Computed values

## Al$_{3}$B$_{2}$As$_{5}$ in R3m
optB86b-vdW results
volume: 19 Å³ per atom

## MnCo$_{8}$(001) in I4/mmm, 5.2 Å thick
PET-OMat-S (machine-learned potential) results
surface energy: 2.5 J/m²

## PtZn$_{2}$Ga in P6$_{3}$/mmc
DFT-r2SCAN results
volume: 16 Å³ per atom

## Sc$_{2}$CoNi in P4/mmm
DFT-r2SCAN results
site moments (Sc): -0.19 μB
site moments (Co): 1.28 μB
site moments (Ni): 0.23 μB